We ran phonons alone in r²SCAN, at 300 K on cubic GaLa3O [Pm-3m] and found that its mean free path of electrons at 300 K in r2SCAN, with any correction for spin-orbit coupling is 6.3 nm and its phonon-limited resistivity at 300 K is 29.35 μΩ cm. We ran r2SCAN on tetragonal Ba3SiO5 [I4/mcm] (300 K) and found that its frequency below which heat is carried (90%) is 349 cm-1. When the 119Sn Mössbauer effect in trigonal SnHg3O2F6 [P-3m1] is calculated with r²SCAN+rVV10, the isomer shift against CaSnO3 or SnO2 (Sn) is -0.25 mm/s, the quadrupole splitting (Sn) is -0.05 mm/s, the field gradient Vzz (Sn) is 0.57 ×10²¹ V/m² and the field gradient's asymmetry (Sn) is 0.00. We ran r2SCAN on cubic RuYRa2O6 [Fm-3m] and found that its electrons per atom (filled shells, Y 4d) is 1.4, its band centre from the valence band top (filled shells, Y 4d) is -3.16 eV, its electrons per atom (filled shells, Ru 4d) is 5.6, its band centre from the valence band top (filled shells, Ru 4d) is -4.07 eV, its electrons per atom (filled shells, O 2p) is 5.1 and its band centre from the valence band top (filled shells, O 2p) is -2.44 eV. When monoclinic In6I3BrCl2 [C2/m] is calculated with r²SCAN+rVV10, the quadrupole coupling size (Cl) is 5.40 MHz and the highest NQR line (Cl) is 3.01 MHz. When tetragonal PdSrSi3 [I4mm] is calculated with r2SCAN, the states at the Fermi level is 0.31 per eV per atom. When a self-trapped electron in RbBSe3 [P21/c] is calculated with r²SCAN+rVV10, the trapping energy is 0.83 eV, the level below conduction band is 1.70 eV, the distortion energy is 0.87 eV and the hopping barrier is 0.37 eV. When monoclinic Cu2Pd3Sc2 [C2/m] is calculated with r2SCAN, the interband ε2 (3 eV) is 15 and the interband ε2 (5 eV) is 8.5. We ran TM on rhombohedral KCO3 [R-3c] and found that its formation energy is -1.37 eV/atom. We ran r²SCAN-L on β-AgMgSb [P4/nmm] and found that its density of states within about 0.2 eV of the Fermi level is 0.120 states/eV per atom. When cubic Y4CaBaO8 [F-43m] is calculated with HSE06+BSE, the refractive index at 589 nm with excitons is 2.007. We ran HSE06 on argyrodite Li6PO5Cl and found that its computed smallest direct gap is 7.324 eV. We ran r2SCAN on monoclinic LuBS3 [C2/m] and found that its lowest optical phonon at the zone centre (negative if imaginary) is 77.48 cm⁻¹, its mean electronic relative permittivity is 6.947 and its long-wavelength refractive index (mean over directions) is 2.636. We ran r2SCAN on InRhF6 [R-3] and found that its elastic constant (C11) is 65.9 GPa, its elastic constant (C12) is 7.7 GPa, its elastic constant (C13) is 38.2 GPa, its elastic constant (C33) is 92.3 GPa, its elastic constant (C44) is 49.6 GPa and its elastic constant (C14) is -22.4 GPa. When monoclinic HfTeO5 [C2/c] is calculated with HSE06, the computed least direct gap is 4.07 eV, the computed band gap with spin-orbit coupling is 3.90 eV and the computed least direct gap with spin-orbit coupling is 4.08 eV. When orthorhombic ZrSc2O [Cmmm] is calculated with r2SCAN, the elastic constant (C44) is 37.9 GPa, the elastic constant (C55) is 84.6 GPa and the elastic constant (C66) is 79.8 GPa. When tetragonal Cd5TeS4 [I-4m2] is calculated with HSE06 (remark: or more), the hole mass in HSE06, in the heaviest direction is 50 mₑ. When Ca4IrPt [C2/c] is calculated with r2SCAN, the reflectance (450 nm) is 38 %, the reflectance (550 nm) is 49 %, the reflectance (633 nm) is 50 % and the reflectance (650 nm) is 50 %. We ran r2SCAN on tetragonal AcLaO2Te [I4mm] and found that its bulk over shear modulus is 2.03, its longitudinal sound speed is 3.91 km/s, its transverse sound speed is 2.14 km/s, its mean sound speed is 2.38 km/s, its Debye temperature is 247 K and its minimum lattice thermal conductivity is 0.55 W/(m K). We ran r²SCAN+rVV10 and r²SCAN on half-Heusler BiMgLi [F-43m] and found that its largest shear thickness coupling k2 is 0.0 %, its largest clamped film e31f is 0.03 C/m² and its largest harvesting figure is 0.01 GPa. When electrons in the conduction band of tetragonal Al2SbAs [P-4m2] is calculated with r²SCAN + SOC, the Seebeck coefficient at 300 K (doping 1e+18 per cm³) is -292 μV/K, the Seebeck coefficient at 300 K (doping 1e+19 per cm³) is -123 μV/K and the Seebeck coefficient at 300 K (doping 1e+20 per cm³) is -55 μV/K. When epsilon-SnAg3 [Pmmn] is calculated with PBEsol, the lowest optical phonon at the zone centre (negative if imaginary) is 65.74 cm⁻¹. We ran r2SCAN on LaCr4C4 [I4/m] and found that its density is 6.31 g/cm³, its energy above competing phases is 26 meV/atom, its cohesive energy is 5.47 eV/atom and its states at Fermi level is 0.43 per eV per atom. We ran PET-OMat-S+D3(BJ) (machine-learned potential) on trigonal SnHf2S5Se [P3m1] (+3% equibiaxial strain in (0001)) and found that its energy relative to the unstrained cell is 18.98 meV/atom and its mean in-plane stress, positive in tension is 4.277 GPa. We ran HSE06 + SOC on electrons in the conduction band of trigonal ZrP2O6F2 [P-3m1] and found that its Seebeck coefficient at 900 K (doping 1e+18 per cm³) is -701 μV/K, its Seebeck coefficient at 900 K (doping 1e+19 per cm³) is -503 μV/K, its Seebeck coefficient at 900 K (doping 1e+20 per cm³) is -306 μV/K and its Seebeck coefficient at 900 K (doping 1e+21 per cm³) is -131 μV/K. When tetragonal MoSnBiO6 [P4_2nm] is calculated with r²SCAN+U, the bulk modulus is 173 GPa. We ran r2SCAN on tetragonal Ag2Eu3 [P4/mbm] and found that its absorption of a small sphere in water (400 to 700 nm) is 35 μm²/μm³ and its absorption of a small sphere in water (700 to 1350 nm) is 6.6 μm²/μm³. When monoclinic UBeRbS4 [P2_1/m] is calculated with r2SCAN, the electrons per atom (filled shells, Rb 4p) is 6.0, the band centre from the valence band top (filled shells, Rb 4p) is -10.55 eV, the electrons per atom (filled shells, U 6d) is 2.5, the electrons per atom (filled shells, U 5f) is 2.8, the band centre from the valence band top (filled shells, U 5f) is -1.19 eV and the electrons per atom (filled shells, S 3p) is 4.5. When rhombohedral Ga4La3ClF [R3m] is calculated with r²SCAN+rVV10, the net magnetic moment is 0.00 μB/atom. When tetragonal HgMg2BN3 [I4/mmm] is calculated with PBEsol, the volume is 12.0 Å³/atom. When rhombohedral Au2CuPtBa6 [R3] is calculated with r2SCAN, the mean Bader charge (Ba) is 1.04 e, the mean Bader charge (Pt) is -1.83 e, the mean Bader charge (Cu) is -1.32 e and the mean Bader charge (Au) is -1.54 e. We ran HSE06 + SOC on electrons in the conduction band of trigonal InGeSe3 [P-31m] and found that its highest power factor over relaxation time (300 K) is 1.5 ×10¹⁰ W/(m K² s), its highest power factor over relaxation time (600 K) is 4.3 ×10¹⁰ W/(m K² s) and its highest power factor over relaxation time (900 K) is 10 ×10¹⁰ W/(m K² s).